Computed values

Q: What does DFT-PBE give for a nanosheet of Se1 Te1 V1 (two layers, parallel, Se over a hollow)?
A: The maximum site-projected spin moment is 0.865 Bohr magnetons.

Q: What does MACE-MPA-0 (machine-learned potential) give for rock-salt barium monotelluride in Fm-3m (+1.5% uniaxial strain along [110], other dimensions held)?
A: The strain energy Es is 1.664 meV per atom and the axial stress under uniaxial loading (tensile positive) is 0.792 GPa.

Q: What does r²SCAN+U+rVV10 give for distorted infinite-layer CaFeO₂?
A: The degree of spin polarisation of a current flowing in the best direction is 0.0 %, the maximal altermagnetic spin-splitting energy is 0.00 eV, the mean altermagnetic spin-splitting energy ⟨ΔE⟩ is 0.000 eV and the energy gain of the most stable altermagnetic configuration over the lowest non-altermagnetic one is -15.1 meV per magnetic atom.

Task: estimate the PBE+D3(BJ) result for 2H-aluminium nitride (at 6 GPa).
Answer: harmonic average of the effective mass of holes over crystal directions 0.681 m_e

Q: What does DFT-PBE give for As1 In2 N1 in P-4m2?
A: The calculated Eg is 0.00 eV.

Task: estimate the DFT-PBEsol result for CrB-type yttrium monosilicide in Cmcm.
Answer: cell volume per atom 21.1 Å^3/atom

Task: estimate the DFT-HSE06 result for Ba1 Bi1 Hg1 K1 in Pbcm.
Answer: calculated Eg 0.00 eV

Q: What does DFT-r2SCAN give for B2 Ge1 Rh5 Sc2 in P4/mbm?
A: The calculated Eg is 0.00 eV.

Task: estimate the WC result for arsenic on the phosphorus site (As_P) in In4 N1 P2 Sb1 in P-4m2 (1 in 8) (remark: doubtful).
Answer: electronic DOS in a window of about ±0.4 eV centered on the Fermi energy 0.130 states/eV per atom

Task: estimate the DFT-r2SCAN result for Na2 O5 Ta2 in P4₂/mmc.
Answer: minimum plasma energy over polarizations 2.62 eV, flat-surface absorptance averaged over the solar spectrum 52 %, LSPR quality factor −ε′/ε″ (λ = 633 nm) 0.00, reflectivity at 633 nm 46 %, light transmittance τv of a layer of thickness 10 nm under daylight illumination 94 % and reflectance contrast between polarisations at 633 nm 59 points

Task: estimate the r²SCAN+rVV10 result for ordered LiBr₀.₅Cl₀.₅O₂ in Cm.
Answer: lowest optical phonon frequency ω_opt(Γ) 78 cm^-1 and maximum zone-center phonon frequency with LO-TO splitting 914 cm^-1

Task: estimate the DFT-r2SCAN result for cobaltous sulfide in P4₂/mnm.
Answer: mass per unit volume 4.08 g cm⁻³ and cohesion energy 4.29 eV/atom
When CoS (P63/mmc) is measured, the density is 5.95 g/cm³ and the cohesive energy is 805 kJ/mol (heats of formation).